compound; space group; case; functional; remark; result
δ-NbN(100)/hexagonal TaSi2(0001); -; -; r2SCAN+rVV10; -; "work of separation per unit area 2.76 J m⁻²; shortest interfacial contact distance 2.31 Å; ΔΦ (NbN relative to TaSi2) -1.29 eV"
Ba3B2S6; C2/m; -; DFT-HSE06; -; calculated band-gap energy 3.2 eV
OsPS; P21/c; -; DFT-r2SCAN; -; "effective mass of conduction electrons along a direction inclined 5° to the reciprocal lattice vector a* 0.57 m_e; electron effective mass along b 1.7 m_e; me* at 5° from c 2.6 m_e"
CdMn2Cl6; C2/m, no. 12; -; r2SCAN+U+rVV10 shifted to the HSE06 gap; -; "refractive index n for 589 nm light polarised at 38° to the c axis 1.82; index of refraction along b at a wavelength of 589 nm 1.87; n (λ = 589 nm, E at 48° to a) 1.87"
MnFe3Ga4; P4/mmm, no. 123; -; PET-OMat-S (machine-learned potential); -; enthalpy of formation -0.1 eV per atom
CsK2Sb; Fm-3m, no. 225; negative charge carriers (e⁻); r2SCAN with spin–orbit coupling; -; "Seebeck coefficient (1e+18 cm⁻³ doping, 600 K) -567 μV/K; Seebeck coefficient (1e+19 cm⁻³ doping, 600 K) -370 μV/K; Seebeck coefficient (1e+20 cm⁻³ doping, 600 K) -184 μV/K; Seebeck coefficient (1e+21 cm⁻³ doping, 600 K) -59 μV/K"
In8Ga5Sn; I-4, no. 82; -; DFT-r2SCAN; -; "average Bader volume per In atom 24.9 Å3; average Bader volume per Ga atom 22.4 Å3; average Bader volume per Sn atom 28.6 Å3"
ordered LiCl0.5I0.5; I-42d, no. 122; (001)-plane biaxial strain: +3%; DFT-r2SCAN; -; "frequency of the lowest Γ-point optical mode (negative values denote imaginary frequencies) 63.23 cm-1; average high-frequency dielectric constant 2.790; zero-frequency electronic refractive index (directional average) 1.670; birefringence Δn (ne − no) 0.002"
BaGa2B2O7; Cmcm, no. 63; -; DFT-r2SCAN; -; specific heat capacity at 300 K 0.484 J/(g K)
BaGeTe3; C2/m, no. 12; -; r2SCAN+rVV10 shifted to the HSE06 gap; -; "n (λ = 589 nm, E at 36° to a) 3.21; refractive index n for 589 nm light polarised at 38° to the c axis 3.44; index of refraction along b at a wavelength of 589 nm 3.51"
YFe(AsO4)2; I-4m2, no. 119; -; r2SCAN+U; -; bulk modulus B 144 GPa
KSrAs; Pnma; -; r2SCAN+rVV10; -; "elastic constant C11 29.8 GPa; elastic constant C12 15.2 GPa; elastic constant C13 19.4 GPa; elastic constant C22 48.8 GPa; elastic constant C23 26.4 GPa; elastic constant C33 48.0 GPa"
ordered W0.75Mo0.25Cr; P4/mmm, no. 123; -; DFT-r2SCAN; -; "real dielectric function ε1(633 nm) 7.7; imaginary dielectric function ε2(633 nm) 31"
Pm-3m Ti3InN(110) on I41/amd TiO2(101); -; -; r2SCAN+rVV10; this method failed a lab check: work of separation; work of separation per unit area 2.91 J m⁻²
L10 NbIr(100)/monoclinic Y2SiO5(11-1); -; -; r2SCAN+rVV10; this method failed a lab check: work of separation; work of separation per unit area 1.86 J m⁻²
Cs3Tl3PbCl8; R-3m, no. 166; -; r2SCAN with spin–orbit coupling; -; "valence-band spin splitting Δv 0.00 meV; VB spin-splitting coefficient α 0.00 eV Å; spin splitting ΔCB 0.00 meV; linear spin-splitting coefficient of the conduction band 0.00 eV Å"
LiInO2; I41/amd, no. 141; -; DFT-r2SCAN; -; calculated EP at the smallest direct gap 3.90 eV
amorphous Si0.56Al0.22B0.22OxNy (N/(N+O) = 0.22); -; -; r2SCAN+rVV10; a learned potential made the glass; "longitudinal sound velocity 6.87 km s⁻¹; transverse elastic wave velocity 3.94 km s⁻¹"
Mn2ZnGa; P4/mmm, no. 123; -; DFT-r2SCAN; -; mean E_vac for a set of vacancies 1.15 eV
ZnSc2GeO6; R3, no. 146; -; DFT-r2SCAN; -; "highest linear electro-optical (Pockels) coefficient 3.06 pm/V; (n³r)_max 27.6 pm/V; largest n³r divided by the dielectric constant along the field 1.46 pm/V"
Ba2Zn2SiPb; P-6m2; +0.75% shear strain between [1-100] and [11-20]; DFT-PBEsol; -; frequency of the lowest Γ-point optical mode (negative values denote imaginary frequencies) 28.19 cm-1
RbTiVBr6; C2/c, no. 15; -; r2SCAN+U+rVV10; -; "E above hull 40 meV per atom; D_calc 3.68 g/cm^3"
La2IrPtZn4; Amm2, no. 38; -; DFT-r2SCAN; -; "5d-projected electron count per La site in the occupied bands 2.6; occupied La 5d band centre relative to EF -2.69 eV; 4f-projected electron count per La site in the occupied bands 0.2; occupied La 4f band centre relative to EF -1.83 eV; 5d-projected electron count per Ir site in the occupied bands 8.4; occupied Ir 5d band centre relative to EF -2.47 eV"
Pt3Ir2Co5; P3m1, no. 156; -; v2-sregTM; -; "average DOS within approximately ±0.2 eV of the Fermi level 1.057 states/eV per atom; electron spin polarization in an energy window around EF -20.09 %; largest local magnetic moment (spin contribution) 1.917 μB"
La4Pd2N; C2/m, no. 12; -; DFT-r2SCAN; -; "plasma energy 2.07 eV; Fermi velocity vF (rms) 2.51 ×10⁵ m/s; product of electrical resistivity ρ and carrier mean free path λ 31.3 ×10⁻¹⁶ Ω m²; lowest plasma frequency ωp 1.68 eV; largest principal plasma frequency 2.54 eV; resistivity–mean free path product along the best axis 21.5 ×10⁻¹⁶ Ω m²"
AgAl; R-3m, no. 166; -; DFT-r2SCAN; -; "unscreened Drude plasma energy 7.57 eV; smallest principal Drude plasma energy ħω_p 7.29 eV; first (lowest) plasmon energy 10.86 eV; LSPR quality factor −ε′/ε″ (λ = 633 nm) 1.2; solar absorptance of an opaque sample 20 %; daylight transmittance of a 10 nm film 16 %"
CsIBr6; C2/m, no. 12; -; r2SCAN+rVV10; -; valence-band separation Ev1 − Ev2 0.03 eV
Ni3Pt2Sn4; P3m1, no. 156; -; DFT-r2SCAN; -; bulk modulus B 140 GPa
K4H3F; I4/mmm, no. 139; at a pressure of 3 GPa; WC; -; volume per atom 18 Å^3/atom
hexagonal La2O3; P-3m1, no. 164; nitrogen-germanium pair (N_O–Ge_La); PBE0; -; "(+3/+2) thermodynamic transition level above the valence band edge 2.18 eV; (+2/0) thermodynamic transition level above the valence band edge 2.45 eV"
RbK2CeI6; R3; -; DFT-HSE06; -; calculated Eg (direct) 4.45 eV
Mn6InGa3Al2; Cm, no. 8; -; DFT-r2SCAN; -; calculated band-gap energy 0.0 eV